{"formula": "MgCdTe2", "sg": "Cm", "xc": "HSE06", "volume per atom [A^3/atom]": 35}
{"formula": "Hf₃Mn₂Ag", "sg": "P4/mmm, No. 123", "case": "P = 10 GPa", "xc": "HSEsol", "mean density of states in a window of roughly ±0.2 eV centred on E_F [states/eV per atom]": 0.359}
{"formula": "ScMgZn", "sg": "P-62m", "xc": "r²SCAN", "3d-projected local density of states at the Fermi level per eV per scandium atom": 1.08, "3d-projected local density of states at the Fermi level per eV per zinc atom": 0.009}
{"formula": "InIrSe₃", "sg": "R3̄, No. 148", "xc": "r²SCAN with spin–orbit coupling", "remark": "The undoped crystal's own electrons and holes change the coefficient by 10 μV/K or more up to 10¹⁸ per cm³ at 300 K, up to 10²⁰ at 600 K and up to 10²⁰ at 900 K, and the second set's often at heavier doping and lower temperature too. Those values, of which some even have their sign reversed, hang on the gap, and on giving electrons and holes the same relaxation time. r2SCAN usually makes a gap too narrow. HSE06 gives these bands a gap of 0.73 eV", "S_undoped(300 K) [μV/K]": -336, "S_undoped(600 K) [μV/K]": -157, "S_undoped(900 K) [μV/K]": -121}
{"formula": "BaSrTe₄", "sg": "P4/nbm, No. 125", "xc": "r²SCAN with spin–orbit coupling", "remark": "The undoped crystal's own electrons and holes change the coefficient by 10 μV/K or more up to 10¹⁸ per cm³ at 600 K and up to 10¹⁹ at 900 K, and the second set's often at heavier doping and lower temperature too. Those values hang on the gap, and on giving electrons and holes the same relaxation time. r2SCAN usually makes a gap too narrow. HSE06 gives these bands a gap of 0.94 eV", "Seebeck tensor component S_aa at 600 K without doping [μV/K]": -28, "Seebeck tensor component S_aa at 900 K without doping [μV/K]": -29, "undoped thermopower at 300 K with ∇T along c [μV/K]": 64}
{"formula": "Mg5Zn4Al4", "sg": "I4/m", "xc": "r²SCAN", "minimum Zn–Al interatomic distance [angstrom]": 2.59, "minimum Mg–Zn interatomic distance [angstrom]": 2.73}
{"formula": "BaSrMnSe₃", "sg": "Pnma, No. 62", "xc": "r²SCAN+rVV10", "energy above hull (E_hull) [meV/atom]": 21, "cohesive energy [eV atom⁻¹]": 4.52, "mass density [g/cm3]": 5.04}
{"formula": "NbCu₇", "sg": "Fm3̄m, No. 225", "case": "cell parameters taken from CrCu₇", "xc": "HISS", "computed band gap [eV]": 0.0}
{"formula": "Sr₂Au₄Al₃Sn", "sg": "P4̄m2, No. 115", "xc": "r²SCAN", "interband ε_2 at 0.5 eV": 78, "interband ε_2 at 0.75 eV": 61, "interband ε_2 at 1 eV": 42, "interband ε_2 at 1.25 eV": 30, "interband ε_2 at 1.5 eV": 22, "interband ε_2 at 2 eV": 17}
{"formula": "AgZn₂AlSe₄", "sg": "I4̄2m, No. 121", "xc": "r²SCAN", "highest polar longitudinal optical phonon frequency [1/cm]": 384}
{"formula": "NaTlRuF₆", "sg": "P312, No. 149", "xc": "r²SCAN", "minimum Ru–F interatomic distance [angstrom]": 1.93, "minimum Na–F interatomic distance [angstrom]": 2.30, "minimum Tl–F interatomic distance [angstrom]": 2.77}
{"formula": "Pb3CdSe2Te2", "sg": "R3m", "xc": "HSE06", "volume per atom [A^3/atom]": 40}